{"compound": "orthorhombic Y₂P₄O₁₃", "space_group": "C222₁", "system": "holes in the valence band", "method": "r2SCAN + spin-orbit coupling", "maximum S²σ/τ at 300 K [×10¹⁰ W/(m K² s)]": 7.9, "maximum S²σ/τ at 600 K [×10¹⁰ W/(m K² s)]": 9.3, "maximum S²σ/τ at 900 K [×10¹⁰ W/(m K² s)]": 8.8}
{"compound": "tetragonal CuNi₃Sc₂Si₄", "space_group": "P4̄m2", "method": "r2SCAN meta-GGA", "real part of the dielectric constant at a wavelength of 633 nm": 3.8, "ε″(633 nm)": 11}
{"compound": "cubic Al₂₀Nb₂Pr", "space_group": "Fd3̄m", "method": "r2SCAN meta-GGA", "density ρ [g/cc]": 3.62, "DOS(EF) [per eV per atom]": 0.315}
{"compound": "CaCuInTe3", "space_group": "P1", "method": "r2SCAN+rVV10", "total magnetic moment per atom [μ_B/atom]": 0.0}
{"compound": "CuAgP4", "space_group": "P21/c", "system": "temperature: 600, bands: hse06, carriers: holes, doping: 19", "method": "r2SCAN's bands fitted to HSE06's (with spin-orbit coupling)", "band-gap energy of the bands employed, from HSE06 with spin-orbit coupling (SOC) [eV]": 1.35}
{"compound": "fluorite-type BaBr₂", "method": "HSE06 hybrid DFT", "remark": "without LO-TO splitting", "highest-frequency Γ mode without LO–TO splitting [cm-1]": 101}
{"compound": "germanium-tellurium-selenium glass (5 at.% Ge, 62 at.% Te and 33 at.% Se)", "method": "r2SCAN+rVV10", "remark": "a learned potential made the glass", "phonon heat capacity Cv(500 K) in the harmonic approximation [J g⁻¹ K⁻¹]": 0.227, "phonon heat capacity Cv(600 K) in the harmonic approximation [J g⁻¹ K⁻¹]": 0.228}
{"compound": "rhombohedral Ge₇Si₂C", "space_group": "R3m", "system": "at 3 GPa", "method": "r2SCAN meta-GGA", "average volume per atom [Å^3/atom]": 19}
{"compound": "tetragonal GaIr₂BaAs", "space_group": "I4mm", "method": "PBEsol + spin-orbit coupling", "resistivity at 300 K with current parallel to a [uOhm cm]": 39, "resistivity parallel to c at 300 K [uOhm cm]": 18}
{"compound": "monoclinic IrSnGaS₂", "space_group": "Cm", "method": "r2SCAN meta-GGA", "modulus of rigidity [GPa]": 55.9, "Young's modulus E [GPa]": 142, "Poisson's ratio": 0.27, "density ρ [g/cc]": 7.41, "inverse volume compressibility [GPa]": 102, "elastic anisotropy index Aᵁ": 0.89}
{"compound": "orthorhombic Na₃KRb₂Cs₂S₄", "space_group": "Fmm2", "method": "DFT-LDA", "computed band gap [eV]": 2.4}
{"compound": "tetragonal GaZn₃Rh₄", "space_group": "I4/mmm", "method": "r2SCAN meta-GGA", "bulk modulus B0 [GPa]": 202}
{"compound": "B19 CdMg", "method": "r2SCAN meta-GGA", "minimum Mg–Cd interatomic distance [Å]": 3.04}
{"compound": "tetragonal OsK₂Br₆", "space_group": "I4/mmm", "method": "r2SCAN+rVV10", "computed band gap [eV]": 0.3}
{"compound": "tetragonal GaAgTe₂", "space_group": "P4̄m2", "method": "r2SCAN+rVV10", "average phonon frequency ⟨ω⟩ [cm-1]": 115, "Debye temperature from the mean phonon frequency [K]": 220, "largest gap in the phonon spectrum [cm-1]": 15, "vibrational zero-point energy [meV per atom]": 21.4, "heat capacity per unit mass at constant volume and 298 K [J g⁻¹ K⁻¹]": 0.223, "measured": "GaAgTe2 (chalcopyrite, I-42d): Debye temperature 212 K"}
{"compound": "Na2BaSi2O6", "space_group": "P21", "system": "holes", "method": "HSE06 + spin-orbit coupling", "Seebeck coefficient S at T = 600 K and doping concentration 1e+18 cm⁻³ [μV/K]": 763, "Seebeck coefficient S at T = 600 K and doping concentration 1e+19 cm⁻³ [μV/K]": 564, "Seebeck coefficient S at T = 600 K and doping concentration 1e+20 cm⁻³ [μV/K]": 366, "Seebeck coefficient S at T = 600 K and doping concentration 1e+21 cm⁻³ [μV/K]": 174}